Crystal, Theory, Remark, High-frequency dielectric constant, ε(0)
amorphous Si65Al23Ba12 oxynitride with 19% N, r²SCAN+rVV10, a learned potential made the glass, 2.74, 7.62